[DFT (r2SCAN)] Am2CoRaS5 (space group #140): calculated Eg (insulating spin channel) = 2.59 eV